Computed values

r2SCAN predicts that cubic double perovskite TaYbBa₂O₆ has a magnetization M of 0.10 μ_B/atom.
r2SCAN+U predicts that NpAgRbBr₆ (P-31c, no. 163) has a m(Np) of 3.00 μ_B.